First-principles data

Formula & Symmetry & System & Theory & Defect formation energy with E$_{F}$ halfway between the VBM and CBM [eV] \\
\hline
ScOCl & Pmmn, orthorhombic & Zr$_{\mathrm{Sc}}$ defect, in the growth that favours it most & r2SCAN+rVV10 with HSE06 band edges & -0.97 \\